First-principles data

When cubic NaBa (Pm-3m, #221) is calculated with GGA-PBEsol, the logarithmic mean energy of the phonons that couple is 5.1 meV and the product of λ and the phonons' mean square energy is 18 meV².